trigonal MgBa2Br6 in P-3m1
functional: GGA-PBE
unit cell volume: 316.8 Å³
number of atoms in the cell: 9

tetragonal MgGeS2 in P4/mmm
functional: HSE
unit cell volume: 74.21 Å³
number of formula units Z: 1
volume per atom: 18.55 Å³

Ca4SiIBr3 in P-43m
functional: PET-OMat-S (machine-learned potential)
unit cell volume: 345.7 Å³
number of formula units Z: 1
volume per atom: 38.41 Å³

monoclinic SnHfS4 in Cm
functional: PET-OMat-S+D3(BJ) (machine-learned potential)
unit cell volume: 266.8 Å³
number of atoms in the cell: 12

Lu3Co2Zn in P4/mmm
functional: GGA-PBEsol
unit cell volume (6 atoms): 106.4 Å³

cubic SnTiBa2O6 in Fm-3m
functional: r²SCAN
unit cell volume (40 atoms): 539.0 Å³

tetragonal Ru2MnSc3 in P4/mmm
functional: r²SCAN
unit cell volume: 104.4 Å³
number of formula units Z: 1

tetragonal GaCuY2 in P4/mmm
functional: r²SCAN
unit cell volume: 87.40 Å³
number of atoms in the cell: 4
volume per atom: 21.85 Å³

TaW2Nb in Immm
functional: HSEsol
unit cell volume: 130.8 Å³
number of formula units Z: 2

rock salt LiCl
functional: MACE-MPA-0 (machine-learned potential)
unit cell volume (8 atoms): 139.3 Å³

monoclinic Mo2S3 in P2_1/m
functional: PET-MAD-S 1.6 (machine-learned potential)
unit cell volume (Z = 2): 167.1 Å³

orthorhombic ZnGeN2 in Pna21
functional: r2SCAN-L
unit cell volume: 183.5 Å³
number of formula units Z: 4

monoclinic Ca2TlAsTe4 in Cm
functional: r²SCAN
unit cell volume: 518.6 Å³
number of formula units Z: 2

tetragonal Hg2Mg in I4/mmm
functional: r²SCAN
unit cell volume (Z = 2): 130.4 Å³
volume per atom: 21.73 Å³

cubic LaB6 in Pm-3m
functional: r²SCAN
unit cell volume (Z = 1): 71.61 Å³

KLiTe in P4/nmm
functional: r2SCAN+D3(BJ)
unit cell volume (6 atoms): 175.1 Å³

trigonal Hg3Se2Te in P-3m1
functional: GGA-PBE
unit cell volume: 155.4 Å³
number of atoms in the cell: 6
volume per atom: 25.90 Å³

triclinic TaHfMgDy4LiO12 in P-1
functional: r2SCAN+rVV10
unit cell volume (Z = 1): 235.4 Å³
volume per atom: 11.77 Å³

TiAgGa in P63/mmc
functional: r²SCAN
unit cell volume (Z = 2): 97.89 Å³

A-type Y2O3
functional: GGA-PBEsol
unit cell volume (5 atoms): 66.26 Å³

monoclinic KPI4 in C2
functional: r2SCAN+rVV10
unit cell volume (12 atoms): 487.0 Å³

rhombohedral Al3SrBa2Ge3H3 in R3
functional: PET-OMAD-S (machine-learned potential)
unit cell volume (hexagonal axes): 723.7 Å³
number of atoms in the cell: 36

hexagonal GaAuLa in P6_3/mmc
functional: GGA-PBEsol
unit cell volume: 136.6 Å³
number of atoms in the cell: 6

rhombohedral AgCu3Mg2 in R-3m
functional: GGA-PBE
unit cell volume (hexagonal axes, Z = 3): 288.9 Å³

cubic InMg in Pm-3m
functional: AM05
unit cell volume: 46.47 Å³
number of atoms in the cell: 2

rhombohedral BaSiF6 in R-3m
functional: PBE0
unit cell volume (hexagonal axes, 24 atoms): 319.4 Å³

monoclinic SnHfO4 in P2_1/c
functional: GGA-PBE
unit cell volume (Z = 2): 151.9 Å³
volume per atom: 12.66 Å³

rhombohedral Pt2PbSrF12 in R-3m
functional: GGA-PBEsol
unit cell volume (hexagonal axes): 641.6 Å³
number of formula units Z: 3

rhombohedral LuKSe2 in R-3m
functional: r²SCAN
unit cell volume (hexagonal axes): 335.4 Å³
number of atoms in the cell: 12

cubic Sn5Si3 in P-43m
functional: r²SCAN
unit cell volume: 232.9 Å³
number of formula units Z: 1

hexagonal FeMnSi in P-62m
functional: PET-OMat-S (machine-learned potential)
unit cell volume (Z = 3): 108.5 Å³

tetragonal SnZrSm in P4/nmm
functional: r²SCAN
unit cell volume (6 atoms): 163.7 Å³